Simulation summary

compound, space group, theory, result
SrAu6Si, R-3m, DFT-r2SCAN, "conventional cell volume (hexagonal axes, 24 atoms) 517.4 Å³"
trigonal HfSSe, "P3m1, No. 156", PET-MAD-S 1.6+D3(BJ) (machine-learned potential), conventional cell volume 213.2 Å³; number of atoms in the cell 9
orthorhombic Pb2STe, "Pmc21, No. 26", WC, conventional cell volume 288.4 Å³; number of formula units Z 2
AlMoC, P31m, DFT-PBEsol, conventional cell volume (Z = 3) 106.5 Å³
trigonal TiNbSnC, "P-3m1, No. 164", DFT-r2SCAN, conventional cell volume (Z = 2) 123.1 Å³
orthorhombic TiTeF8, "Pbca, No. 61", r2SCAN+rVV10, conventional cell volume 1131 Å³; number of atoms in the cell 80
cubic perovskite CsCaBr3, -, DFT-PBE, conventional cell volume 191.5 Å³; number of atoms in the cell 5
MgCu2 Laves phase, -, MS2, conventional cell volume 334.6 Å³; number of formula units Z 8; volume per atom 13.94 Å³